According to r2SCAN+rVV10, CuIn$_3$Sb$_2$Te$_2$ (space group P-4m2, #115) has a magnetic moment of 0.00 μB per formula unit.

According to r2SCAN, Cu$_3$VO$_6$ (space group P-1, #2) has a net magnetic moment of 0.00 μB/formula unit.